First-principles data

## orthorhombic SrYSi3 [Cmcm]
r²SCAN results
field gradient Vzz (Sr): -0.92 ×10²¹ V/m²
field gradient's asymmetry (Sr): 0.17
quadrupole coupling size (Sr): 6.77 MHz
highest NQR line (Sr): 1.13 MHz
field gradient Vzz (Y): 2.47 ×10²¹ V/m²
field gradient's asymmetry (Y): 0.94

## orthorhombic MnNi5Pt6 [Cmmm]
r²SCAN results
plasma frequency: 5.62 eV
rms Fermi velocity: 4.23 ×10⁵ m/s
resistivity times mean free path: 8.71 ×10⁻¹⁶ Ω m²
lowest plasma frequency: 4.88 eV
highest plasma frequency: 6.12 eV
resistivity times mean free path along best axis: 7.27 ×10⁻¹⁶ Ω m²

## rhombohedral NbHSe2 [R3m]
r²SCAN+rVV10 results
energy above hull: 0.0 meV/atom
cohesive energy: 4.51 eV/atom
density: 6.16 g/cm³

## K3ZnB5O10 [P21/c]
r²SCAN results
energy above hull: 3 meV/atom
cohesive energy: 5.78 eV/atom
density: 2.61 g/cm³

## SrCa2WN4 [Pmn21]
r²SCAN shifted to the HSE06 gap results
refractive index at long wavelengths: 2.21
electronic permittivity: 4.87
refractive index at 589 nm: 2.30
birefringence at long wavelengths: 0.021
birefringence at 589 nm: 0.027
Abbe number: 18

## triclinic KCu2RuBr8 [P-1]
r²SCAN+rVV10 results
computed band gap: 0.12 eV

## hexagonal Ca2NI [P63/mmc], holes
r²SCAN+SOC results
Seebeck coefficient at 900 K (doping 1e+18 per cm³): 841 μV/K
Seebeck coefficient at 900 K (doping 1e+19 per cm³): 643 μV/K
Seebeck coefficient at 900 K (doping 1e+20 per cm³): 447 μV/K
Seebeck coefficient at 900 K (doping 1e+21 per cm³): 267 μV/K

## cubic VFeCoSn [F-43m]
PBEsol+SOC results
density of states within about 0.2 eV of the Fermi level: 0.579 states/eV per atom
largest spin moment on one atom: 1.004 μB
largest orbital moment on one atom, in size: 0.033 μB

## P63mc GaN(11-20) grown on Fd-3m Si(100)
r²SCAN+rVV10 results
work of separation: 2.19 J/m²
shortest distance across: 1.80 Å
interface dipole: -0.801 eV

## monoclinic BaSnS2 [P21/c]
r²SCAN+rVV10 results
formation energy: -1.53 eV per atom

## trigonal KLiHgF6 [P312], neutral He at an interstitial site (He_i), 27-atom host supercell
GGA-PBEsol results
remark: doubtful: the average over energy may be far from the value at the Fermi level itself, and can even change the other way
density of states within about 0.4 eV of the Fermi level: 0.589 states/eV per atom

## trigonal CaScAu2Ga2 [P-3m1]
PET-OMAD-S (machine-learned potential) results
lowest optical phonon at the zone centre (negative if imaginary): 63.48 cm⁻¹

## KScSTe [R3m]
r²SCAN results
lattice constant a: 4.045 Å
lattice constant c: 23.24 Å
density: 3.686 g/cm³
mean distance to the nearest neighbour: 2.861 Å
mean distance from S to its 3 nearest neighbours: 2.668 Å

## triclinic CoSb2O3Br2 [P-1]
r²SCAN+U+rVV10 and HSE06 results
strongest infrared line: 569 cm-1
strongest infrared line's intensity: 842 km/mol
total infrared intensity: 4073 km/mol
highest polar longitudinal frequency: 679 cm-1

## tetragonal Ce4WO10 [I4/m]
r²SCAN+U results
formation energy: -3.35 eV per atom

## monoclinic RbTh2(PO4)3 [C2/c]
r²SCAN results
elastic constant (C46): 2.8 GPa

## monoclinic NaNbO2F2 [P21/c], electrons
HSE06+SOC results
highest power factor over relaxation time (300 K): 21 ×10¹⁰ W/(m K² s)
highest power factor over relaxation time (600 K): 33 ×10¹⁰ W/(m K² s)
highest power factor over relaxation time (900 K): 41 ×10¹⁰ W/(m K² s)

## tetragonal PdIn4 [P4/mmm]
r²SCAN results
elastic constant (C11): 83.2 GPa
elastic constant (C12): 34.8 GPa
elastic constant (C13): 49.1 GPa
elastic constant (C33): 114 GPa
elastic constant (C44): 5.3 GPa
elastic constant (C66): 29.4 GPa

## triclinic C15H22AlNO [P-1]
r²SCAN+SOC results
valence spin splitting: 0.00 meV
valence spin splitting coefficient α: 0.00 eV Å
conduction spin splitting: 0.00 meV
conduction spin splitting coefficient α: 0.00 eV Å

## CsAg3Se2 [C2/m], holes
HSE06+SOC results
Seebeck coefficient at 300 K (doping 1e+18 per cm³): 544 μV/K
Seebeck coefficient at 300 K (doping 1e+19 per cm³): 347 μV/K
Seebeck coefficient at 300 K (doping 1e+20 per cm³): 158 μV/K
Seebeck coefficient at 300 K (doping 1e+21 per cm³): 38 μV/K

## orthorhombic ReRu3Co2 [Amm2], same cell size and shape as MnRu3Co2
r²SCAN results
mean distance to the nearest neighbour: 2.530 Å
mean distance from the Re site to its 12 nearest neighbours: 2.565 Å

## monoclinic KMgNiCl6 [C2]
r²SCAN+U+rVV10 results
volume: 25.4 Å³ per atom

## monoclinic K2Sr(SO4)2 [C2]
r²SCAN results
remark: without LO-TO splitting
highest zone-center phonon frequency: 1157 cm⁻¹

## P4/mmm CoPt(100) grown on Im-3m K(110)
r²SCAN+rVV10 results
work of separation: 1.38 J/m²
shortest distance across: 3.25 Å
contact potential: 2.28 eV

## tetragonal Ca3Co(SeO3)4 [I41/a]
r²SCAN+U results
electrons per atom (filled shells, Co 3d): 7.2
band centre from the valence band top (filled shells, Co 3d): -2.56 eV
electrons per atom (filled shells, Se 4p): 2.1
band centre from the valence band top (filled shells, Se 4p): -5.14 eV
electrons per atom (filled shells, O 2p): 5.0
band centre from the valence band top (filled shells, O 2p): -2.94 eV

## orthorhombic CrN [Immm]
HSE06 results
computed least direct gap: 1.87 eV

## monoclinic PbCPH6Br3 [Pm]
r²SCAN+rVV10 results
energy above hull: 3 meV/atom
cohesive energy: 3.19 eV/atom
density: 3.82 g/cm³
formation energy with spin-orbit coupling: -0.431 eV/atom

## trigonal MgSc2SnO6(10-10) surface [P-3m1], t_film = 8.7 Å
HSE06 results
surface energy: 0.79 J/m²

## trigonal Cu3Al2 [P-3m1]
r²SCAN, for the best-conducting or the mean polarisation results
remark: above a zero of ε1 at 2.66 eV that is too damped to count
energy of the lowest plasmon for the best-conducting or the mean polarisation: 15.65 eV

## orthorhombic HfPd2 [Cmcm]
r²SCAN results
reflectance (450 nm): 43 %
reflectance (550 nm): 47 %
reflectance (633 nm): 47 %
reflectance (650 nm): 48 %

## tetragonal Ca2CuAu4Ga3 [P-4m2]
r²SCAN results
field gradient Vzz (Ca): 0.46 ×10²¹ V/m²
field gradient's asymmetry (Ca): 0.41
quadrupole coupling size (Ca): 0.453 MHz
highest NQR line (Ca): 0.095 MHz
field gradient Vzz (Cu): 1.31 ×10²¹ V/m²
field gradient's asymmetry (Cu): 0.00

## monoclinic LiZr(CO3)(PO4) [P21]
r²SCAN results
mean electron effective mass: 5.30 electron masses